formula; space group; functional; result
Mo2 Nb1 O8 Ta1; Cmm2; DFT-PBE; "unit cell volume 278.4 Å³; number of formula units Z 2; volume per atom 11.60 Å³"
La4In2O; I4/mmm; r2SCAN+D3(BJ); cell volume (Z = 2) 417.2 Å³
AuCu3-type YIn3; Pm-3m; DFT-PBE; "cell volume 100.7 Å³; number of atoms in the cell 4; volume per atom 25.18 Å³"
Rh1 Ta3 Zr2; P63/mmc; DFT (r2SCAN); unit cell volume (12 atoms) 231.4 Å³
Ag2 Al1 Au8; C2/m; DFT (r2SCAN); "conventional cell volume (22 atoms) 378.6 Å³; volume per atom 17.21 Å³"
Ir1 Mn3; P63/mmc; MACE-MPA-0 (machine-learned potential); "cell volume 94.32 Å³; number of formula units Z 2"
ordered In0.5Ga0.5Te; Pmn21; DFT (LDA); volume of the conventional unit cell (8 atoms) 215.9 Å³
Ag8 Al6 Cd1 F32 Tc1; P-1; DFT (r2SCAN); "unit-cell volume 594.7 Å³; number of formula units Z 1; volume per atom 12.39 Å³"
Ru1 Ti3; P4/mmm; rVV10; "cell volume V 64.08 Å³; number of atoms in the cell 4"
beta-As2Te3; -; rev-vdW-DF2; volume of the conventional unit cell (hexagonal axes, 15 atoms) 421.2 Å³
Ca2 Cl1 N1; P-3m1; PBE+D3; unit-cell volume (4 atoms) 76.82 Å³
Au13 Ga5; Pm; DFT (r2SCAN); "unit cell volume 306.5 Å³; number of formula units Z 1"
Ca2 Ge1 O6 Si1; Fm-3m; MACE-MPA-0 (machine-learned potential); unit-cell volume (40 atoms) 401.9 Å³
C1 Ge1 Si4; P-1; DFT (r2SCAN); cell volume V (Z = 2) 201.5 Å³
In1 Mg6 Sn1; P-6m2; DFT (r2SCAN); "volume of the unit cell 177.4 Å³; number of atoms in the cell 8"
Fe2 P2 U1; P4/nmm; DFT (LDA); cell volume (10 atoms) 129.0 Å³
Al1 O2 S1 Y1; P4mm; DFT-PBEsol; unit cell volume (Z = 1) 71.99 Å³
Cu1 Sn1; R-3m; DFT (r2SCAN); "conventional cell volume (hexagonal axes) 111.7 Å³; number of atoms in the cell 6"
cubic BaF2; Fm-3m; LAK; "unit-cell volume 241.3 Å³; number of atoms in the cell 12"
HfMoC; Fmmm; hybrid DFT (HSE06); "unit cell volume 309.3 Å³; number of atoms in the cell 24"
LiInN; P-3m1; DFT (r2SCAN); unit cell volume (Z = 2) 79.44 Å³
Cd2 O4 Sn1; Fd-3m; SevenNet-l3i5 (machine-learned potential); "volume of the unit cell 812.4 Å³; number of formula units Z 8"
B3 Cs1 H3; Fm-3m; DFT-PBEsol; "unit-cell volume 838.6 Å³; number of atoms in the cell 56"
Ca1 Sn1 Zn1; P63/mmc; DFT (r2SCAN); "unit cell volume 150.5 Å³; number of formula units Z 2; volume per atom 25.09 Å³"
Al1 Bi1 Ge1; Cc; r2SCAN+rVV10; "unit cell volume 688.8 Å³; number of atoms in the cell 24; volume per atom 28.70 Å³"
Ce1 Te3; Cmcm; PBE+D3(BJ); "conventional cell volume 477.2 Å³; number of atoms in the cell 16"
ordered Hf0.25Ti0.75Si; P21/m; DFT-PBE; "cell volume 248.3 Å³; number of atoms in the cell 16; volume per atom 15.52 Å³"
Ge7 Si1; P-4m2; DFT-PBEsol; "cell volume 179.3 Å³; number of formula units Z 1"
Ru1 Sn4; Ccce; DFT (r2SCAN); "volume of the conventional unit cell 479.0 Å³; number of formula units Z 4; volume per atom 23.95 Å³"
TaIrGe; F-43m; PET-MAD-S 1.6 (machine-learned potential); unit cell volume (Z = 4) 215.5 Å³
O4 Rb3 Ta1; Cm; DFT (r2SCAN); "unit-cell volume 385.9 Å³; number of formula units Z 2; volume per atom 24.12 Å³"
ZnP2; P63/mmc; DFT (LDA); volume of the unit cell (6 atoms) 90.88 Å³